Computed values

formula  space group  theory  result
Rb5(NO2)(OH)4  P1  HSE06+D3  magnetic moment 0.00 μB per formula unit
Ba3SrHf2Re2O12  Pn-3m  DFT-r2SCAN  magnetic moment 0.00 μB/formula unit
Ba2ZrNb2O9  P6_3/mmc  DFT-HSE06  total moment μ_tot 0.00 μB per formula unit
TiVO4  I-4m2  LAK  total spin moment per formula unit 1.00 μB